crystal & symmetry & case & experimental value & method & remark & result \\
\hline
Rb$_{11}$Ag$_3$O$_5$ & R3m, #160 & - & - & r²SCAN+rVV10, for the best-conducting or the mean polarisation & - & lowest plasmon resonance energy (max-conductivity or avg. polarization) 1.83 eV \\
LaYO$_3$(101) slab & Ibca, #73 & YO$_2$ termination above O, from the bulk band edges & - & HSE06 & - & E$_{vac}$ − E$_{CBM}$ 0.15 eV \\
V$_4$Cr$_3$Fe & P4/mmm, #123 & - & - & r²SCAN & - & ⟨ε$_2$^inter⟩ (800–2500 nm) 34 \\
CaAuGa & - & slab cut parallel to the (100) plane, roughly 8 angstroms thick, using the ordered phase's crystallographic axes, outermost calcium atoms replaced by strontium & - & rev-vdW-DF2 & - & average DOS within approximately ±0.2 eV of the Fermi level 0.619 states/eV per atom \\
MnRu$_5$Co$_6$ & Cmmm, #65 & - & - & HSE06 & - & net magnetic moment μ 1.88 Bohr magnetons per atom \\
Fr2AgSbCl6 & Fm-3m & - & - & HSE06 & - & calculated band gap 2.18 eV \\
beta-AgAlO$_2$ & - & - & - & TM & - & directionally averaged hole effective mass (harmonic mean) 2.367 m_0 \\
Sc$_2$(CN$_2$)$_3$ & R$\bar{3}$c, #167 & - & - & r²SCAN & - & mean atoms-in-molecules (AIM) basin volume for Sc 9.0 Å^3; mean atoms-in-molecules (AIM) basin volume for C 6.5 Å^3; mean atoms-in-molecules (AIM) basin volume for N 18.0 Å^3 \\
TlLuTe$_2$ & R$\bar{3}$m, #166 & - & - & r²SCAN+rVV10 & - & rate of change of the band gap with pressure -136 meV/GPa; calculated hydrostatic deformation potential of the gap (dE_g/dlnV) 5.10 eV; calculated dE_g^dir/d ln V 4.02 eV; bulk modulus (K) 37.6 GPa \\
Ta$_4$CS$_5$ & C2/m, #12 & - & - & r²SCAN & - & unscreened Drude plasma frequency ħω_p 2.90 eV; lowest of the three principal unscreened plasma energies 0.64 eV; ħω of the lowest plasmon 22.02 eV; absorptance averaged over the solar spectrum in the opaque limit 55 %; visible light transmittance of a 10 nm film 27 %; spectral width of the indefinite-permittivity range 0.60 eV \\
Mg$_2$InPN$_4$ & Pmn2$_1$, #31 & substitutional carbon impurity at the nitrogen site, at (0, 0.39, 0.08), Wyckoff 2a & - & r²SCAN with HSE06 band edges & - & zero-phonon line (ZPL) for hole capture at q = -1 1.99 eV; Franck–Condon relaxation energy on hole trapping by the -1 charge state 0.63 eV; mean phonon energy of the q → q + 1 hole-capture transition with q = -1 67 meV; lower limit of the Huang-Rhys parameter for hole capture at q = -1 9.5; classical hole capture barrier from the configuration coordinate diagram (initial charge -1) 0.73 eV; peak emission energy E$_{em}$ for hole capture at charge -1 (if radiative) 1.36 eV \\
stannite Cu$_2$HgSnSe$_4$ & I$\bar{4}$2m, #121 & [001], [110] shear strain component = +4.5% & unstrained Cu2HgSnSe4 (stannite, I-42m): band gap 0.17 eV (300 K, direct) & GAM & - & calculated band gap 0.00 eV \\
a-Si$_{0.66}$Al$_{0.22}$Y$_{0.12}$O$_{1.544}$N$_{0.191}$ & - & - & - & HSE06 & a learned potential made the glass & calculated energy gap including band tails 4.957 eV \\
face-centered cubic gold(111)/hexagonal boron nitride (0001) & - & - & - & r²SCAN+rVV10 & this method failed a lab check: work of separation & interfacial work of separation 0.51 J/m² \\
SrLi$_2$Ni & Cmcm, #63 & - & - & PBEsol & - & volume per atom 21.5 Å³/atom \\
cubic Li$_2$AgSb(110)/cubic barium stannate (110) interface, coincidence cell 2 & - & - & - & r²SCAN+rVV10 with HSE06 band edges & - & E$_v$(Li$_2$AgSb) - E$_v$(BaSnO$_3$) 3.41 eV; E$_c$(Li$_2$AgSb) - E$_c$(BaSnO$_3$) 1.49 eV \\
Cu$_7$Zn & Fm$\bar{3}$m, #225 & neutral copper-on-zinc antisite defect, copper-rich, 32 atoms/cell & - & HSE06 & doubtful: it includes the strain energy of another functional's geometry & E$_{form}$ -0.05 eV \\
Aurivillius-phase BaBi$_2$Nb$_2$O$_9$ & - & - & - & r²SCAN shifted to the HSE06 gap & - & ordinary-ray index of refraction at a wavelength of 589 nm 2.44; refractive index along the c axis at 589 nm 2.39 \\
WFe$_3$Al$_2$ & P4/mmm, #123 & - & - & r²SCAN & - & real part of the dielectric function at 633 nm 0.97; imaginary part of the dielectric function at 633 nm 20 \\
Y2ScP3 & I4/mmm & - & - & HSE06 & - & calculated band gap 0.00 eV \\
CaMgSe$_2$ & R$\bar{3}$m, #166 & - & - & r²SCAN+rVV10 & - & bulk modulus B 60 GPa \\
GaAl$_4$N$_5$ & Immm, #71 & - & - & PBEsol & - & bulk modulus B 258 GPa \\
Hf$_2$NbS$_5$Te & P3m1, #156 & - & - & HSE06 & - & average DOS within approximately ±0.2 eV of the Fermi level 0.251 states/eV per atom \\
Y$_2$NbRu$_5$Si$_2$ & P4/mbm, #127 & - & - & r²SCAN & - & unscreened Drude plasma frequency ħω_p 2.70 eV; lowest of the three principal unscreened plasma energies 2.36 eV; ħω of the lowest plasmon 19.69 eV; absorptance averaged over the solar spectrum in the opaque limit 49 %; visible light transmittance of a 10 nm film 16 %; spectral width of the indefinite-permittivity range 0.00 eV \\
Rb$_2$Li$_2$HfTe$_4$ & C222, #21 & - & - & HSE06 & - & calculated lowest direct bandgap 2.51 eV; calculated electronic band gap E$_g$ with SOC included 2.38 eV; calculated lowest direct energy gap with spin–orbit effects 2.47 eV \\
PdIn$_3$Sn & C2/m, #12 & - & - & r²SCAN & - & interband part of Im ε(ω) at a photon energy of 3 eV 9.5; interband part of Im ε(ω) at a photon energy of 5 eV 3.7 \\
Ir$_3$Co & P$\bar{6}$m2, #187 & substitutional aluminum impurity at the cobalt site, substituted fraction x = 1/9 & - & MACE-MPA-0 (machine-learned potential) & - & energy of substitution -1.76 eV \\
AgAu$_5$Zn$_3$ & P6$_3$/mcm, #193 & - & - & r²SCAN & - & calculated band gap 0.00 eV \\
Ba$_2$ZrNbO$_6$ & Fm$\bar{3}$m, #225 & - & - & SevenNet-0 (machine-learned potential) & - & formation energy -3.02 eV atom⁻¹ \\
Sc$_2$AsTe & R$\bar{3}$m, #166 & - & - & r²SCAN & - & modulus of the arsenic nuclear quadrupole coupling e²Qq/h 2.11 MHz; highest ν$_{NQR}$(As) 1.05 MHz; main component V$_{zz}$ of the EFG tensor at Te 4.07 ×10²¹ V/m²; (V$_{xx}$ − V$_{yy}$)/V$_{zz}$ at the Te site 0.00 \\
Ba8AgAs5 & I-4 & Ge substituting for As (site 1 of 2), 5% Ge & - & MS1 & - & total magnetization of the cell 0.999 μB \\
Cu$_3$SnO$_4$ & I$\bar{4}$2m, #121 & - & - & r²SCAN+U & - & net spin magnetic moment including spin–orbit interaction 1.00 μB per formula unit \\